According to r2SCAN shifted to the HSE06 gap, orthorhombic trisodium phosphate in Pmn2₁ has an energy at which direct absorption first reaches 1 per micrometre of 6.90 eV, a computed absorption onset energy minus bandgap of 1.13 eV, an energy at which direct absorption first reaches 10 per micrometre of 7.40 eV, a 589 nm absorption coefficient due to k-conserving transitions of 0.00 per μm and an ideal solar cell efficiency for a 0.5 μm thick absorber with direct absorption only of 0.0 %.